DFT results

monoclinic InRu2La2 (#15), 99Ru Mössbauer effect / DFT-r2SCAN / δIS (Ru, rel. to Ru metal) -0.16 mm/s / Ru quadrupole coupling constant 0.71 mm/s / Vzz at the Ru nucleus 9.16 ×10²¹ V/m² / asymmetry parameter η of the Ru EFG tensor 0.95
orthorhombic RuFeBa4O8 (#65), 99Ru Mössbauer effect / DFT-r2SCAN / δIS (Ru, rel. to Ru metal) 0.00 mm/s / Ru quadrupole coupling constant -0.11 mm/s / Vzz at the Ru nucleus -1.46 ×10²¹ V/m² / asymmetry parameter η of the Ru EFG tensor 0.30
orthorhombic RuMoNb3 (#63), 99Ru Mössbauer effect / DFT-r2SCAN / δIS (Ru, rel. to Ru metal) 0.08 mm/s / Ru quadrupole coupling constant 0.12 mm/s / Vzz at the Ru nucleus 1.52 ×10²¹ V/m² / asymmetry parameter η of the Ru EFG tensor 0.83
tetragonal Ga2Ru2Sc (#127), 99Ru Mössbauer effect / DFT-r2SCAN / δIS (Ru, rel. to Ru metal) -0.47 mm/s / Ru quadrupole coupling constant -0.45 mm/s / Vzz at the Ru nucleus -5.86 ×10²¹ V/m² / asymmetry parameter η of the Ru EFG tensor 0.10
monoclinic Au2RuLa6 (#14), 99Ru Mössbauer effect / DFT-r2SCAN / δIS (Ru, rel. to Ru metal) 0.49 mm/s / Ru quadrupole coupling constant 0.20 mm/s / Vzz at the Ru nucleus 2.57 ×10²¹ V/m² / asymmetry parameter η of the Ru EFG tensor 0.86
Cs2RuCl4F2 (I4/mmm), 99Ru Mössbauer spectrum / r2SCAN+rVV10 / δIS (Ru, rel. to Ru metal) -0.30 mm/s / Ru quadrupole coupling constant 1.27 mm/s / Vzz at the Ru nucleus 16.4 ×10²¹ V/m² / asymmetry parameter η of the Ru EFG tensor 0.00
trigonal RuNaCs2Cl6 (#164), 99Ru Mössbauer effect / r2SCAN+rVV10 / δIS (Ru, rel. to Ru metal) -0.66 mm/s / Ru quadrupole coupling constant 1.35 mm/s / Vzz at the Ru nucleus 17.4 ×10²¹ V/m² / asymmetry parameter η of the Ru EFG tensor 0.69
URu2Zn (P4/mmm), 99Ru Mössbauer spectrum / DFT-r2SCAN / δIS (Ru, rel. to Ru metal) -0.25 mm/s / Ru quadrupole coupling constant -0.76 mm/s / Vzz at the Ru nucleus -9.82 ×10²¹ V/m² / asymmetry parameter η of the Ru EFG tensor 0.22
orthorhombic RuMo2Nb3 (#65), 99Ru Mössbauer effect / DFT-r2SCAN / δIS (Ru, rel. to Ru metal) 0.03 mm/s / Ru quadrupole coupling constant -0.19 mm/s / Vzz at the Ru nucleus -2.43 ×10²¹ V/m² / asymmetry parameter η of the Ru EFG tensor 0.11
tetragonal Ga3Ru4Ta (#139), 99Ru Mössbauer effect / DFT-r2SCAN / δIS (Ru, rel. to Ru metal) -0.48 mm/s / Ru quadrupole coupling constant -0.05 mm/s / Vzz at the Ru nucleus -0.65 ×10²¹ V/m² / asymmetry parameter η of the Ru EFG tensor 0.40
hexagonal Sr3RuC3N3 (#176), 99Ru Mössbauer effect / DFT-r2SCAN / δIS (Ru, rel. to Ru metal) -0.07 mm/s / Ru quadrupole coupling constant 1.87 mm/s / Vzz at the Ru nucleus 24.1 ×10²¹ V/m² / asymmetry parameter η of the Ru EFG tensor 0.00
tetragonal RuVNbTa (#99), 99Ru Mössbauer effect / DFT-r2SCAN / δIS (Ru, rel. to Ru metal) 0.02 mm/s / Ru quadrupole coupling constant -0.33 mm/s / Vzz at the Ru nucleus -4.26 ×10²¹ V/m² / asymmetry parameter η of the Ru EFG tensor 0.00
monoclinic RuPdMnO6 (#15), 99Ru Mössbauer effect / DFT-r2SCAN / δIS (Ru, rel. to Ru metal) 0.02 mm/s / Ru quadrupole coupling constant 0.23 mm/s / Vzz at the Ru nucleus 3.00 ×10²¹ V/m² / asymmetry parameter η of the Ru EFG tensor 0.62
orthorhombic RuNb2B2 (#71), 99Ru Mössbauer effect / DFT-r2SCAN / δIS (Ru, rel. to Ru metal) -0.02 mm/s / Ru quadrupole coupling constant 0.86 mm/s / Vzz at the Ru nucleus 11.1 ×10²¹ V/m² / asymmetry parameter η of the Ru EFG tensor 0.09
rhombohedral Ru3Lu3Ce (#160), 99Ru Mössbauer effect / DFT-r2SCAN / δIS (Ru, rel. to Ru metal) -0.11 mm/s / Ru quadrupole coupling constant 1.02 mm/s / Vzz at the Ru nucleus 13.1 ×10²¹ V/m² / asymmetry parameter η of the Ru EFG tensor 0.23